r²SCAN+rVV10 shifted to the HSE06 gap predicts that TlAgTe3 in C2/c has a calculated offset of the absorption onset above the band gap of 0.32 eV, a photon energy at which the direct absorption coefficient reaches 10 μm⁻¹ of 1.37 eV, a 589 nm absorption coefficient due to k-conserving transitions of 54 per μm and a theoretical maximum power conversion efficiency of a 0.5 μm thick solar cell from direct absorption of 22.2 %.
r²SCAN+rVV10 shifted to the HSE06 gap gives orthorhombic CuInUSe3 in Cmcm a calculated offset of the absorption onset above the band gap of 0.47 eV, a photon energy at which the direct absorption coefficient reaches 10 μm⁻¹ of 1.95 eV, a 589 nm absorption coefficient due to k-conserving transitions of 2.1 per μm and a theoretical maximum power conversion efficiency of a 0.5 μm thick solar cell from direct absorption of 19.3 %.
r²SCAN shifted to the HSE06 gap predicts that monoclinic AgP2 in P21/c has a calculated offset of the absorption onset above the band gap of 0.44 eV, a photon energy at which the direct absorption coefficient reaches 10 μm⁻¹ of 2.18 eV, a 589 nm absorption coefficient due to k-conserving transitions of 6.9 per μm and a theoretical maximum power conversion efficiency of a 0.5 μm thick solar cell from direct absorption of 22.5 %.
r²SCAN+rVV10 shifted to the HSE06 gap gives monoclinic NiTeSe2 in P21 a calculated offset of the absorption onset above the band gap of 0.40 eV, a photon energy at which the direct absorption coefficient reaches 10 μm⁻¹ of 1.97 eV, a 589 nm absorption coefficient due to k-conserving transitions of 19 per μm and a theoretical maximum power conversion efficiency of a 0.5 μm thick solar cell from direct absorption of 21.6 %.
r²SCAN+rVV10 shifted to the HSE06 gap gives SbNS in P21/c a calculated offset of the absorption onset above the band gap of 0.41 eV, a photon energy at which the direct absorption coefficient reaches 10 μm⁻¹ of 2.87 eV, a 589 nm absorption coefficient due to k-conserving transitions of 0.00 per μm and a theoretical maximum power conversion efficiency of a 0.5 μm thick solar cell from direct absorption of 11.1 %.
r²SCAN+U shifted to the HSE06 gap gives tetragonal Sr2CrZrO6 in I4/m a calculated offset of the absorption onset above the band gap of 0.81 eV, a photon energy at which the direct absorption coefficient reaches 10 μm⁻¹ of 3.41 eV, a 589 nm absorption coefficient due to k-conserving transitions of 0.012 per μm and a theoretical maximum power conversion efficiency of a 0.5 μm thick solar cell from direct absorption of 5.8 %.
r²SCAN+rVV10 shifted to the HSE06 gap gives α-NaFeO2-type KBiS2 a calculated offset of the absorption onset above the band gap of 0.56 eV, a photon energy at which the direct absorption coefficient reaches 10 μm⁻¹ of 2.98 eV, a 589 nm absorption coefficient due to k-conserving transitions of 0.00 per μm and a theoretical maximum power conversion efficiency of a 0.5 μm thick solar cell from direct absorption of 7.9 %.
r²SCAN+rVV10 shifted to the HSE06 gap gives tetragonal Cd4Te2SeS in I-42m a calculated offset of the absorption onset above the band gap of 0.05 eV, a photon energy at which the direct absorption coefficient reaches 10 μm⁻¹ of 2.99 eV, a 589 nm absorption coefficient due to k-conserving transitions of 5.3 per μm and a theoretical maximum power conversion efficiency of a 0.5 μm thick solar cell from direct absorption of 31.0 %.
r²SCAN+rVV10 shifted to the HSE06 gap predicts that orthorhombic K2AuH in Cmcm has a calculated offset of the absorption onset above the band gap of 1.11 eV, a photon energy at which the direct absorption coefficient reaches 10 μm⁻¹ of 1.84 eV and a theoretical maximum power conversion efficiency of a 0.5 μm thick solar cell from direct absorption of 7.9 %.
r²SCAN+U shifted to the HSE06 gap gives triclinic HgMnO3 in P-1 a calculated offset of the absorption onset above the band gap of 0.14 eV, a photon energy at which the direct absorption coefficient reaches 10 μm⁻¹ of 3.00 eV, a 589 nm absorption coefficient due to k-conserving transitions of 0.00 per μm and a theoretical maximum power conversion efficiency of a 0.5 μm thick solar cell from direct absorption of 8.6 %.
r²SCAN+rVV10 shifted to the HSE06 gap predicts that triclinic CeAgBr6 in P-1 has a calculated offset of the absorption onset above the band gap of 0.02 eV, a photon energy at which the direct absorption coefficient reaches 10 μm⁻¹ of 1.01 eV and a theoretical maximum power conversion efficiency of a 0.5 μm thick solar cell from direct absorption of 30.8 %.
r²SCAN shifted to the HSE06 gap predicts that orthorhombic TlZnRuF6 in Imma has a calculated offset of the absorption onset above the band gap of 0.33 eV, a photon energy at which the direct absorption coefficient reaches 10 μm⁻¹ of 4.27 eV, a 589 nm absorption coefficient due to k-conserving transitions of 0.00 per μm and a theoretical maximum power conversion efficiency of a 0.5 μm thick solar cell from direct absorption of 1.9 %.
r²SCAN shifted to the HSE06 gap gives triclinic Ba4VN4 in P-1 a calculated offset of the absorption onset above the band gap of 0.10 eV, a photon energy at which the direct absorption coefficient reaches 10 μm⁻¹ of 0.60 eV, a 589 nm absorption coefficient due to k-conserving transitions of 9.2 per μm and a theoretical maximum power conversion efficiency of a 0.5 μm thick solar cell from direct absorption of 7.9 %.
r²SCAN+rVV10 shifted to the HSE06 gap predicts that orthorhombic Ba2SrSnS4 in Imma has a calculated offset of the absorption onset above the band gap of 0.44 eV, a photon energy at which the direct absorption coefficient reaches 10 μm⁻¹ of 3.37 eV, a 589 nm absorption coefficient due to k-conserving transitions of 0.00 per μm and a theoretical maximum power conversion efficiency of a 0.5 μm thick solar cell from direct absorption of 6.4 %.
r²SCAN+rVV10 shifted to the HSE06 gap predicts that triclinic SeS2 in P1 has a calculated offset of the absorption onset above the band gap of 0.63 eV, a photon energy at which the direct absorption coefficient reaches 10 μm⁻¹ of 3.38 eV, a 589 nm absorption coefficient due to k-conserving transitions of 0.00 per μm and a theoretical maximum power conversion efficiency of a 0.5 μm thick solar cell from direct absorption of 3.0 %.
r²SCAN shifted to the HSE06 gap gives trigonal Ba3PuRe2N8 in P-3m1 a calculated offset of the absorption onset above the band gap of 0.10 eV, a photon energy at which the direct absorption coefficient reaches 10 μm⁻¹ of 2.83 eV, a 589 nm absorption coefficient due to k-conserving transitions of 0.13 per μm and a theoretical maximum power conversion efficiency of a 0.5 μm thick solar cell from direct absorption of 18.1 %.
r²SCAN+rVV10 shifted to the HSE06 gap predicts that Tb2SiI2 in P-3m1 (remark: 4f levels left out) has a calculated offset of the absorption onset above the band gap of 0.42 eV, a photon energy at which the direct absorption coefficient reaches 10 μm⁻¹ of 0.78 eV and a theoretical maximum power conversion efficiency of a 0.5 μm thick solar cell from direct absorption of 4.8 %.
r²SCAN+rVV10 shifted to the HSE06 gap predicts that Tl3PrY2Se6 in C2/m (remark: 4f levels left out) has a calculated offset of the absorption onset above the band gap of 1.03 eV, a photon energy at which the direct absorption coefficient reaches 10 μm⁻¹ of 3.45 eV, a 589 nm absorption coefficient due to k-conserving transitions of 0.00 per μm and a theoretical maximum power conversion efficiency of a 0.5 μm thick solar cell from direct absorption of 4.8 %.
r²SCAN+rVV10 shifted to the HSE06 gap gives orthorhombic BaAgCmTe3 in Cmcm a calculated offset of the absorption onset above the band gap of 0.62 eV, a photon energy at which the direct absorption coefficient reaches 10 μm⁻¹ of 2.57 eV, a 589 nm absorption coefficient due to k-conserving transitions of 1.3 per μm and a theoretical maximum power conversion efficiency of a 0.5 μm thick solar cell from direct absorption of 16.1 %.
r²SCAN+rVV10 shifted to the HSE06 gap predicts that trigonal Zr3IBr7 in P3m1 has a calculated offset of the absorption onset above the band gap of 0.18 eV, a photon energy at which the direct absorption coefficient reaches 10 μm⁻¹ of 2.73 eV, a 589 nm absorption coefficient due to k-conserving transitions of 4.5 per μm and a theoretical maximum power conversion efficiency of a 0.5 μm thick solar cell from direct absorption of 25.4 %.
r²SCAN+rVV10 shifted to the HSE06 gap predicts that BaSnP2 in I-42d has a calculated offset of the absorption onset above the band gap of 0.47 eV, a photon energy at which the direct absorption coefficient reaches 10 μm⁻¹ of 2.59 eV, a 589 nm absorption coefficient due to k-conserving transitions of 1.8 per μm and a theoretical maximum power conversion efficiency of a 0.5 μm thick solar cell from direct absorption of 17.9 %.
r²SCAN+rVV10 shifted to the HSE06 gap gives monoclinic K2MnHfSe4 in P2/m a calculated offset of the absorption onset above the band gap of 0.13 eV, a photon energy at which the direct absorption coefficient reaches 10 μm⁻¹ of 2.38 eV, a 589 nm absorption coefficient due to k-conserving transitions of 0.91 per μm and a theoretical maximum power conversion efficiency of a 0.5 μm thick solar cell from direct absorption of 18.3 %.
r²SCAN+rVV10 shifted to the HSE06 gap gives Ir(SH)S in R3m a calculated offset of the absorption onset above the band gap of 0.15 eV, a photon energy at which the direct absorption coefficient reaches 10 μm⁻¹ of 3.05 eV, a 589 nm absorption coefficient due to k-conserving transitions of 0.00 per μm and a theoretical maximum power conversion efficiency of a 0.5 μm thick solar cell from direct absorption of 9.5 %.
r²SCAN shifted to the HSE06 gap predicts that monoclinic Li3Y2USe6 in C2/m has a calculated offset of the absorption onset above the band gap of 0.04 eV, a photon energy at which the direct absorption coefficient reaches 10 μm⁻¹ of 1.75 eV, a 589 nm absorption coefficient due to k-conserving transitions of 4.0 per μm and a theoretical maximum power conversion efficiency of a 0.5 μm thick solar cell from direct absorption of 29.5 %.
r²SCAN+rVV10 shifted to the HSE06 gap predicts that triclinic (HCl)2(Br2) in P-1 has a calculated offset of the absorption onset above the band gap of 0.21 eV, a photon energy at which the direct absorption coefficient reaches 10 μm⁻¹ of 4.56 eV, a 589 nm absorption coefficient due to k-conserving transitions of 0.00 per μm and a theoretical maximum power conversion efficiency of a 0.5 μm thick solar cell from direct absorption of 0.3 %.
r²SCAN shifted to the HSE06 gap predicts that SrPdO2 in Cmcm has a calculated offset of the absorption onset above the band gap of 0.43 eV, a photon energy at which the direct absorption coefficient reaches 10 μm⁻¹ of 3.92 eV, a 589 nm absorption coefficient due to k-conserving transitions of 0.00 per μm and a theoretical maximum power conversion efficiency of a 0.5 μm thick solar cell from direct absorption of 5.2 %.
r²SCAN+rVV10 shifted to the HSE06 gap predicts that monoclinic Ba5CrN5 in C2/m has a calculated offset of the absorption onset above the band gap of 0.16 eV, a photon energy at which the direct absorption coefficient reaches 10 μm⁻¹ of 0.63 eV, a 589 nm absorption coefficient due to k-conserving transitions of 10 per μm and a theoretical maximum power conversion efficiency of a 0.5 μm thick solar cell from direct absorption of 11.5 %.
r²SCAN+rVV10 shifted to the HSE06 gap predicts that orthorhombic TlMnPuSe3 in Cmcm has a calculated offset of the absorption onset above the band gap of 0.15 eV, a photon energy at which the direct absorption coefficient reaches 10 μm⁻¹ of 3.49 eV, a 589 nm absorption coefficient due to k-conserving transitions of 0.00 per μm and a theoretical maximum power conversion efficiency of a 0.5 μm thick solar cell from direct absorption of 9.9 %.
r²SCAN+rVV10 shifted to the HSE06 gap predicts that NaLi2PuCl8 in P-1 has a calculated offset of the absorption onset above the band gap of 0.22 eV, a photon energy at which the direct absorption coefficient reaches 10 μm⁻¹ of 1.67 eV, a 589 nm absorption coefficient due to k-conserving transitions of 11 per μm and a theoretical maximum power conversion efficiency of a 0.5 μm thick solar cell from direct absorption of 27.1 %.
r²SCAN+rVV10 shifted to the HSE06 gap predicts that tetragonal PbSe in I4/mmm has a calculated offset of the absorption onset above the band gap of 0.68 eV, a photon energy at which the direct absorption coefficient reaches 10 μm⁻¹ of 2.07 eV, a 589 nm absorption coefficient due to k-conserving transitions of 11 per μm and a theoretical maximum power conversion efficiency of a 0.5 μm thick solar cell from direct absorption of 14.6 %.
r²SCAN+U shifted to the HSE06 gap gives triclinic Fe9O10 in P-1 a calculated offset of the absorption onset above the band gap of 0.10 eV, a photon energy at which the direct absorption coefficient reaches 10 μm⁻¹ of 1.87 eV, a 589 nm absorption coefficient due to k-conserving transitions of 13 per μm and a theoretical maximum power conversion efficiency of a 0.5 μm thick solar cell from direct absorption of 24.2 %.
r²SCAN+rVV10 shifted to the HSE06 gap gives orthorhombic PuCl4 in Cmmm a calculated offset of the absorption onset above the band gap of 0.25 eV, a photon energy at which the direct absorption coefficient reaches 10 μm⁻¹ of 2.80 eV, a 589 nm absorption coefficient due to k-conserving transitions of 0.00 per μm and a theoretical maximum power conversion efficiency of a 0.5 μm thick solar cell from direct absorption of 8.0 %.